First-principles data

[r2SCAN with HSE06 band edges] BaSc2Si3O10 [P21/m], hydrogen interstitial defect (H_i), at the chemical potential limit most favorable to the defect: energy of formation for net charge +1 with the electron chemical potential at the VBM = -1.98 eV, energy of formation for net charge -1 with the electron chemical potential at the VBM = 6.51 eV
[r2SCAN+rVV10 with HSE06 band edges] Ruddlesden-Popper Ba2ZrS4, barium self-interstitial (Ba_i), at the chemical potential limit most favorable to the defect (remark: further charges may be stable; The perfect crystal gains by a distortion that a defect or a carrier set off in another calculation, so it is probably unstable at 0 K, and these numbers are for the undistorted form): energy of formation for net charge +2 with the electron chemical potential at the VBM = -1.56 eV, energy of formation for net charge +1 with the electron chemical potential at the VBM = -0.22 eV, energy of formation for net charge 0 with the electron chemical potential at the VBM = 1.13 eV
[r2SCAN with HSE06 band edges] Ag2HgGeS4 [Pc], Hg vacancy, in the growth that favours it most: energy of formation for net charge +2 with the electron chemical potential at the VBM = 0.93 eV, energy of formation for net charge +1 with the electron chemical potential at the VBM = 1.55 eV, energy of formation for net charge -1 with the electron chemical potential at the VBM = 2.34 eV, energy of formation for net charge -2 with the electron chemical potential at the VBM = 2.58 eV
[r2SCAN+rVV10 with HSE06 band edges] Cd3TeS2 [Fdd2], interstitial Te, in the growth that favours it most: energy of formation for net charge +2 with the electron chemical potential at the VBM = 1.09 eV, energy of formation for net charge +1 with the electron chemical potential at the VBM = 1.34 eV
[r2SCAN+rVV10 with HSE06 band edges] RhSF [P3m1], fluorine vacancy defect (VF), at the chemical potential limit most favorable to the defect (remark: further charges may be stable): energy of formation for net charge 0 with the electron chemical potential at the VBM = 1.35 eV
[r2SCAN with HSE06 band edges] strontium silver phosphide SrAgP [P63/mmc], antisite strontium on the silver sublattice (SrAg), at the chemical potential limit most favorable to the defect: energy of formation for net charge +1 with the electron chemical potential at the VBM = 1.55 eV, energy of formation for net charge 0 with the electron chemical potential at the VBM = 2.44 eV
[r2SCAN with HSE06 band edges] alpha-ZnAl2S4, substitutional nitrogen impurity at the sulfur site (NS), at the chemical potential limit most favorable to the defect (remark: further charges may be stable): energy of formation for net charge +1 with the electron chemical potential at the VBM = 2.75 eV, energy of formation for net charge 0 with the electron chemical potential at the VBM = 3.04 eV, energy of formation for net charge -1 with the electron chemical potential at the VBM = 3.74 eV
[r2SCAN with HSE06 band edges] lanthanum zinc arsenide LaZn3As3 [Pnma], antisite zinc on the lanthanum sublattice (ZnLa), at the chemical potential limit most favorable to the defect: energy of formation for net charge 0 with the electron chemical potential at the VBM = 0.87 eV, energy of formation for net charge -1 with the electron chemical potential at the VBM = 0.88 eV
[r2SCAN with HSE06 band edges] rubidium yttrium oxide RbYO2 [R-3m], rubidium vacancy defect (VRb), at the chemical potential limit most favorable to the defect (remark: further charges may be stable): energy of formation for net charge 0 with the electron chemical potential at the VBM = 1.45 eV, energy of formation for net charge -1 with the electron chemical potential at the VBM = 2.33 eV
[r2SCAN with HSE06 band edges] lanthanum molybdenum oxide La6MoO12 [R-3], substitutional nitrogen impurity at the oxygen site (NO), 18f position, fractional coordinates 0.04, 0.18, 0.89, synthesis conditions most favouring the defect: energy of formation for net charge +3 with the electron chemical potential at the VBM = -1.81 eV, energy of formation for net charge +2 with the electron chemical potential at the VBM = -0.89 eV, energy of formation for net charge -1 with the electron chemical potential at the VBM = 3.95 eV
[r2SCAN with HSE06 band edges] K2NiF4-type Ba2SnO4, oxygen self-interstitial (O_i), at the chemical potential limit most favorable to the defect (remark: further charges may be stable): energy of formation for net charge +1 with the electron chemical potential at the VBM = 1.03 eV, energy of formation for net charge 0 with the electron chemical potential at the VBM = 1.97 eV, energy of formation for net charge -1 with the electron chemical potential at the VBM = 4.79 eV, energy of formation for net charge -2 with the electron chemical potential at the VBM = 7.46 eV
[r2SCAN with HSE06 band edges] ZnBeSe2 [I-42d], N on Se's site, in the growth that favours it most: energy of formation for net charge +1 with the electron chemical potential at the VBM = 3.46 eV, energy of formation for net charge 0 with the electron chemical potential at the VBM = 3.24 eV, energy of formation for net charge -1 with the electron chemical potential at the VBM = 3.34 eV
[r2SCAN with HSE06 band edges] Mg6Se5S [C2/m], magnesium self-interstitial (Mg_i), at the chemical potential limit most favorable to the defect (remark: further charges may be stable): energy of formation for net charge +2 with the electron chemical potential at the VBM = -1.56 eV, energy of formation for net charge +1 with the electron chemical potential at the VBM = 1.04 eV
[r2SCAN with HSE06 band edges] perovskite LaRhO3, lanthanum self-interstitial (La_i), at the chemical potential limit most favorable to the defect (remark: further charges may be stable): energy of formation for net charge +3 with the electron chemical potential at the VBM = 4.83 eV
[r2SCAN+rVV10 with HSE06 band edges] HgInAsSe [R3m], substitutional carbon impurity at the arsenic site (CAs), at the chemical potential limit most favorable to the defect: energy of formation for net charge +1 with the electron chemical potential at the VBM = 4.41 eV, energy of formation for net charge 0 with the electron chemical potential at the VBM = 3.67 eV, energy of formation for net charge -1 with the electron chemical potential at the VBM = 3.69 eV
[r2SCAN with HSE06 band edges] half-Heusler DyNiBi, nickel vacancy defect (VNi), at the chemical potential limit most favorable to the defect: energy of formation for net charge 0 with the electron chemical potential at the VBM = 0.29 eV
[r2SCAN+rVV10 with HSE06 band edges] strontium copper antimonide SrCuSb [P63/mmc], substitutional magnesium impurity at the copper site (MgCu), at the chemical potential limit most favorable to the defect: energy of formation for net charge +1 with the electron chemical potential at the VBM = 1.07 eV, energy of formation for net charge 0 with the electron chemical potential at the VBM = 1.44 eV
[r2SCAN with HSE06 band edges] orthorhombic perovskite YScO3, substitutional magnesium impurity at the scandium site (MgSc), at the chemical potential limit most favorable to the defect: energy of formation for net charge +1 with the electron chemical potential at the VBM = 1.49 eV, energy of formation for net charge 0 with the electron chemical potential at the VBM = 1.69 eV, energy of formation for net charge -1 with the electron chemical potential at the VBM = 2.46 eV
[r2SCAN+rVV10 with HSE06 band edges] C7H6N4Zn [C2/c], hydrogen vacancy defect (VH), Wyckoff position 8f (0.01, 0.24, 0.88), chemical potentials set by the host's decomposition products: energy of formation for net charge +1 with the electron chemical potential at the VBM = 0.22 eV, energy of formation for net charge 0 with the electron chemical potential at the VBM = 1.38 eV, energy of formation for net charge -1 with the electron chemical potential at the VBM = 5.61 eV
[r2SCAN with HSE06 band edges] K2Si2O5 [Cc], oxygen vacancy defect (VO), 4a site at x = 0.4, y = 0.08, z = 0.22, growth conditions giving the lowest defect formation energy (remark: further charges may be stable): energy of formation for net charge +2 with the electron chemical potential at the VBM = -5.22 eV, energy of formation for net charge +1 with the electron chemical potential at the VBM = -1.88 eV, energy of formation for net charge 0 with the electron chemical potential at the VBM = 0.75 eV
[r2SCAN+rVV10 with HSE06 band edges] Mg2Cd3TeS4 [I-4m2], S vacancy, site 4f at 0 0.5 0.64, in the growth that favours it most (remark: further charges may be stable): energy of formation for net charge +2 with the electron chemical potential at the VBM = 0.93 eV, energy of formation for net charge +1 with the electron chemical potential at the VBM = 2.15 eV, energy of formation for net charge 0 with the electron chemical potential at the VBM = 1.90 eV, energy of formation for net charge -1 with the electron chemical potential at the VBM = 3.78 eV, energy of formation for net charge -2 with the electron chemical potential at the VBM = 5.92 eV
[r2SCAN with HSE06 band edges] MgCN2 [P63/mmc], substitutional zinc impurity at the magnesium site (ZnMg), at the chemical potential limit most favorable to the defect: energy of formation for net charge 0 with the electron chemical potential at the VBM = 1.75 eV, energy of formation for net charge -1 with the electron chemical potential at the VBM = 6.42 eV, energy of formation for net charge -2 with the electron chemical potential at the VBM = 11.39 eV
[r2SCAN+rVV10 with HSE06 band edges] magnesium cadmium tin arsenide MgCdSn2As4 [I-4], magnesium vacancy defect (VMg), at the chemical potential limit most favorable to the defect: energy of formation for net charge +1 with the electron chemical potential at the VBM = 1.71 eV, energy of formation for net charge -2 with the electron chemical potential at the VBM = 2.65 eV
[r2SCAN+rVV10 with HSE06 band edges] I-Cu2WS4 [I-42m], Nb on W's site, in the growth that favours it most: energy of formation for net charge +1 with the electron chemical potential at the VBM = 1.46 eV, energy of formation for net charge 0 with the electron chemical potential at the VBM = 0.73 eV, energy of formation for net charge -1 with the electron chemical potential at the VBM = 1.52 eV